Calculated properties

With r2SCAN, we obtain for bulk Ag₂Ga a volume change on forming from the elements of -6.49 %, a heat of formation of -3.12 kJ/mol, an energy above competing phases of -3.12 kJ/mol, a Young's modulus of 75.900 GPa, a bulk modulus of 97.0 GPa and a shear modulus of 27.7 GPa.
Calculations on Nb14WFe in P4/mmm with r2SCAN yield an energy above hull of 27 meV/atom, a cohesive energy of 6.40 eV/atom, a states at Fermi level of 1.10 per eV per atom, an unenhanced Sommerfeld coefficient of 41.3 mJ/(mol K²), a density of 9.16 g/cm³ and a formation energy with spin-orbit coupling of 0.017 eV/atom.
With r2SCAN, we obtain for VMo2 in Cmcm an energy above hull of 9 meV/atom, a cohesive energy of 5.43 eV/atom, a states at Fermi level of 0.52 per eV per atom, an unenhanced Sommerfeld coefficient of 3.69 mJ/(mol K²) and a density of 9.10 g/cm³.
Calculations on CaLaInAl in F4̄3m with r2SCAN yield an energy above hull of 114 meV/atom, a cohesive energy of 3.45 eV/atom, a states at Fermi level of 0.60 per eV per atom, an unenhanced Sommerfeld coefficient of 5.64 mJ/(mol K²) and a density of 4.70 g/cm³.
With r2SCAN, we obtain for Ba₂PdAu in P2₁/m an energy above hull of 0.0 meV/atom, a cohesive energy of 3.59 eV/atom, a states at Fermi level of 0.61 per eV per atom, an unenhanced Sommerfeld coefficient of 5.76 mJ/(mol K²), a density of 7.43 g/cm³ and a formation energy with spin-orbit coupling of -0.687 eV/atom.
Calculations on Ca3Pd4As4 in Pmmm with r2SCAN yield an energy above hull of 0.0 meV/atom, a cohesive energy of 4.07 eV/atom, a states at Fermi level of 0.34 per eV per atom, an unenhanced Sommerfeld coefficient of 8.9 mJ/(mol K²) and a density of 6.37 g/cm³.
Calculations on NbRuCo in P63/mmc with PBEsol+DMFT yield an electronic heat capacity coefficient γ of 7.974 mJ/(mol K²).
With r2SCAN+U, we obtain for W10O29 in P2/m an energy above hull of 8 meV/atom, a states at Fermi level of 0.09 per eV per atom, an unenhanced Sommerfeld coefficient of 8.2 mJ/(mol K²), a density of 7.08 g/cm³ and a states at Fermi level with spin-orbit coupling of 0.09 per eV per atom. As measured, it has a density of 7.15 g/cm³ (β-tungsten oxide (WO2.9), monoclinic).
Calculations on Ta₃MnRu₂ in Cmmm with r2SCAN yield an energy above hull of 62 meV/atom, a cohesive energy of 6.89 eV/atom, a states at Fermi level of 0.74 per eV per atom, an unenhanced Sommerfeld coefficient of 10.44 mJ/(mol K²), a density of 14.53 g/cm³ and a formation energy with spin-orbit coupling of -0.291 eV/atom.
With r2SCAN, we obtain for Mg₄Ag₂Zn₃ in P3̄m1 an energy above hull of 74 meV/atom, a cohesive energy of 1.99 eV/atom, a states at Fermi level of 0.25 per eV per atom, an unenhanced Sommerfeld coefficient of 5.22 mJ/(mol K²) and a density of 5.41 g/cm³.
Calculations on Au₁₃Al₂ in P1̄ with r2SCAN yield an energy above hull of 24 meV/atom, a cohesive energy of 3.56 eV/atom, a states at Fermi level of 0.29 per eV per atom, an unenhanced Sommerfeld coefficient of 10.2 mJ/(mol K²), a density of 16.74 g/cm³ and a formation energy with spin-orbit coupling of -0.123 eV/atom.
With r2SCAN, we obtain for CeGd₄P₅ in C2/m an energy above hull of 0.0 meV/atom, a cohesive energy of 5.49 eV/atom, a states at Fermi level of 0.48 per eV per atom, an unenhanced Sommerfeld coefficient of 11.3 mJ/(mol K²) and a density of 6.38 g/cm³.
With r2SCAN, we obtain for Zr3Ti2Ga3 in P63/mcm an isochoric heat capacity (50 K) of 48.0 J/(mol K), an isochoric heat capacity (100 K) of 124.0 J/(mol K), an isochoric heat capacity (200 K) of 174.4 J/(mol K), an isochoric heat capacity (298 K) of 188.0 J/(mol K), an isochoric heat capacity (600 K) of 196.8 J/(mol K) and an isochoric heat capacity (1000 K) of 198.4 J/(mol K).
With PBEsol, we obtain for Y2CuGa in Fm-3m a lowest optical phonon at the zone centre (negative if imaginary) of 76.21 cm⁻¹, a mean linear thermal expansion coefficient at 300 K of 12.38 10⁻⁶/K, a mean Grüneisen parameter at 300 K of 1.440, a heat capacity at constant pressure at 300 K of 100.68 J/(mol K) and an entropy at 298.15 K of 174.12 J/(mol K).
Calculations on CaMn₂P₂ in P3̄m1 with r2SCAN yield an isochoric heat capacity (50 K) of 21.5 J/(mol K), an isochoric heat capacity (100 K) of 63.5 J/(mol K), an isochoric heat capacity (200 K) of 102.0 J/(mol K), an isochoric heat capacity (298 K) of 113.5 J/(mol K), an isochoric heat capacity (600 K) of 122.0 J/(mol K) and an isochoric heat capacity (1000 K) of 123.5 J/(mol K).
Calculations on AlWO₄ in Cmmm with r2SCAN+U yield an isochoric heat capacity (50 K) of 10.8 J/(mol K), an isochoric heat capacity (100 K) of 32.4 J/(mol K), an isochoric heat capacity (200 K) of 76.2 J/(mol K), an isochoric heat capacity (298 K) of 104.4 J/(mol K), an isochoric heat capacity (600 K) of 135.0 J/(mol K) and an isochoric heat capacity (1000 K) of 144.0 J/(mol K).
With r2SCAN, harmonic, we obtain for Ru₂GeP in P2₁/m a ratio of the lowest phonon gap's upper edge to its lower (1 if there is no gap) by r2SCAN of 1, a zero-point energy by r2SCAN of 42.3 meV per atom and a vibrational entropy at 298 K by r2SCAN of 104.0 J/(mol K).
Calculations on NbV₂Ga in P4/mmm with r2SCAN yield an energy above hull of 30 meV/atom, a cohesive energy of 4.91 eV/atom, a states at Fermi level of 0.27 per eV per atom, an unenhanced Sommerfeld coefficient of 2.56 mJ/(mol K²) and a density of 7.23 g/cm³.
Calculations on Ti₂PdCu₃ in C2/c with r2SCAN yield an energy above hull of 79 meV/atom, a cohesive energy of 4.41 eV/atom, a states at Fermi level of 0.84 per eV per atom, an unenhanced Sommerfeld coefficient of 11.88 mJ/(mol K²) and a density of 7.98 g/cm³.
With r2SCAN, we obtain for Ba2Mg3AgGe4 in P-4m2 an energy above hull of 88 meV/atom, a cohesive energy of 3.19 eV/atom, a states at Fermi level of 0.38 per eV per atom, an unenhanced Sommerfeld coefficient of 8.9 mJ/(mol K²) and a density of 5.09 g/cm³.
With r2SCAN, we obtain for Na₆Mg(SO₄)₄ in P2₁/c a vibrational entropy (50 K) of 43 J/(mol K), a vibrational entropy (100 K) of 159 J/(mol K), a vibrational entropy (200 K) of 373 J/(mol K), a vibrational entropy (298 K) of 540 J/(mol K), a vibrational entropy (600 K) of 910 J/(mol K) and a vibrational entropy (1000 K) of 1223 J/(mol K).
Calculations on ordered HfIrCoIn₀.₅Ga₀.₅ in P4̄m2 (ε_biax = -2% in the (001) plane) with PBEsol+DMFT yield an electronic heat capacity coefficient γ of 12.940 mJ/(mol K²).
Calculations on SrPt₂CuSi₂ in P3̄m1 with r2SCAN yield an energy above hull of 46 meV/atom, a cohesive energy of 5.19 eV/atom, a states at Fermi level of 0.31 per eV per atom, an unenhanced Sommerfeld coefficient of 4.44 mJ/(mol K²), a density of 9.10 g/cm³ and a formation energy with spin-orbit coupling of -0.774 eV/atom.
Calculations on Sc5Ru4Hg in P4/mmm with r2SCAN yield an energy above hull of 2 meV/atom, a cohesive energy of 5.18 eV/atom, a states at Fermi level of 0.58 per eV per atom, an unenhanced Sommerfeld coefficient of 13.6 mJ/(mol K²), a density of 7.96 g/cm³ and a formation energy with spin-orbit coupling of -0.612 eV/atom.